DFT results

NaFeP2O8 (space group P-1) by r2SCAN+U -> energy above hull 106 meV/atom, density 3.09 g/cm³
K2Cu3FeF12 (space group P-1) by r2SCAN+U -> energy above hull 18 meV/atom, density 3.55 g/cm³
C10H14N8O5 (space group Pmmn) by r2SCAN+rVV10 -> energy above hull 114 meV/atom, cohesive energy 4.81 eV/atom, density 1.83 g/cm³
GaOCl (gallium oxide chloride) (space group Pmmn) by r2SCAN+rVV10 -> energy above hull 4 meV/atom, cohesive energy 4.19 eV/atom, density 4.23 g/cm³
C12H15N5O5 (space group P-1) by r2SCAN+rVV10 -> energy above hull 290 meV/atom, cohesive energy 4.73 eV/atom, density 1.61 g/cm³
TlPaVO5 (space group C2/c) by r2SCAN -> energy above hull 90 meV/atom, cohesive energy 6.19 eV/atom, density 6.86 g/cm³, formation energy with spin-orbit coupling -2.766 eV/atom
Mg(ClO3)2·2H2O (space group P21/c) by r2SCAN+rVV10 -> energy above hull 56 meV/atom, cohesive energy 3.32 eV/atom, density 2.35 g/cm³
GdWO4I (space group C2/m) by r2SCAN -> energy above hull 25 meV/atom, cohesive energy 6.10 eV/atom, density 6.52 g/cm³, formation energy with spin-orbit coupling -2.568 eV/atom